Within strained cells' levels (r2SCAN, without spin-orbit coupling), LiZrPtIn [F-43m] (temperature: 600, bands: hse06, carriers: holes, doping: 19) is found to have a hole deformation potential Ξh of 1.4 eV.
orthorhombic V5CoLu6O24 [#22] was studied in r2SCAN+U, where its calculated density equals 6.33 g/cm³ and its energy relative to competing phases equals 48 meV/atom.
monoclinic BiNi2Sc2Sb [#6] was studied in r²SCAN, where its 6p-projected electron count per Bi site in the occupied bands equals 3.9, its VBM-referenced center of mass of the occupied Bi 6p partial DOS equals -3.50 eV, its 5s-projected electron count per Sb site in the occupied bands equals 1.6, its VBM-referenced center of mass of the occupied Sb 5s partial DOS equals -10.32 eV, its 5p-projected electron count per Sb site in the occupied bands equals 3.9 and its VBM-referenced center of mass of the occupied Sb 5p partial DOS equals -3.69 eV.
Rb2NaAlSb2 [Ibam] was studied in r2SCAN+rVV10, where its mean atomic volume equals 34 Å^3/atom.
Within r²SCAN, orthorhombic Ir2Si [#62] is found to have a computed bandgap energy of 0.0 eV.
Within PET-MAD-S 1.6+D3(BJ) (machine-learned potential), trigonal TiHf2S4Se2 [#156] (remark: without LO-TO splitting) is found to have a highest-frequency Γ mode without LO–TO splitting of 355 1/cm.
Within r2SCAN+U, YMnGeO5 [P-1] is found to have a 4d-projected electron count per Y site in the occupied bands of 1.1, a VBM-referenced center of mass of the occupied Y 4d partial DOS of -3.80 eV, a 3d-projected electron count per Mn site in the occupied bands of 4.9, a VBM-referenced center of mass of the occupied Mn 3d partial DOS of -3.46 eV, a 4s-projected electron count per Ge site in the occupied bands of 0.5 and a VBM-referenced center of mass of the occupied Ge 4s partial DOS of -7.92 eV.
Within r²SCAN, tetragonal TaV8 [#139] (+1.5% biaxial strain in the (001) plane) (remark: doubtful) is found to have an E_strain of 5.001 meV/atom.
The 119Sn Mössbauer spectrum of ZnSn2Bi [R3m] was studied in r2SCAN+rVV10, where its average isomer shift relative to CaSnO3 or SnO2 equals 2.61 mm/s.
Positive charge carriers (holes) in orthorhombic ordered InSe0.25S0.75 [#31] was studied in HSE06+SOC, where its Seebeck coefficient S at T = 300 K and doping concentration 1e+18 cm⁻³ equals 619 μV K⁻¹, its Seebeck coefficient S at T = 300 K and doping concentration 1e+19 cm⁻³ equals 422 μV K⁻¹, its Seebeck coefficient S at T = 300 K and doping concentration 1e+20 cm⁻³ equals 231 μV K⁻¹ and its Seebeck coefficient S at T = 300 K and doping concentration 1e+21 cm⁻³ equals 83 μV K⁻¹.
As measured, TiBaO3 (P4mm) has a = 3.99, c = 4.03 Å (tetragonal perovskite, 298 K, diffraction) and a density of 6000 kg/m³ (tetragonal). tetragonal TiBaO3 was studied in r²SCAN, where its a equals 3.972 angstrom, its cell parameter along the c axis equals 4.113 angstrom, its calculated density equals 5.967 g/cm³ and its average nearest-neighbour interatomic distance equals 2.085 angstrom.
Within HSE, the monoclinic AlGa2P3 (010) surface [#9] (5.8 Å film) is found to have a surface electron affinity (EA) of 4.8 eV.